Zr4AsSe5 (C2/m), +2.4% biaxial strain in the (001) plane by HSE12 => computed band gap 0.0 eV